Calculated properties

According to DFT-HSE06, ZrSeS2 (P21/m) (carriers: holes) has a hole mass m_h along the lowest-mass direction with the HSE06 hybrid functional of 0.20 m_0, a HSE06-calculated hole mass m_h along the highest-mass direction of 5.64 m_0, an assured DOS mass m_d* for holes from HSE06 of 0.91 m_0, a N_v*K* for holes (HSE06) of 2.6, an assured HSE06 complexity factor for holes of 2.6 and a minimum vertical separation between the two highest valence bands near the VBM (HSE06) of 0.36 eV.
At the DFT-HSE06 level, Ag2MgSiS4 (Pc) (carriers: holes) shows a hole mass m_h along the lowest-mass direction with the HSE06 hybrid functional of 1.17 m_0, a HSE06-calculated hole mass m_h along the highest-mass direction of 2.26 m_0, an assured DOS mass m_d* for holes from HSE06 of 1.28 m_0, a N_v*K* for holes (HSE06) of 0.8, an assured HSE06 complexity factor for holes of 0.8 and a minimum vertical separation between the two highest valence bands near the VBM (HSE06) of 0.02 eV.